DFT results

With r²SCAN, we obtain for Y3MnAl3Si2 [No. 189] a magnetic moment of 0.00 Bohr magnetons per atom.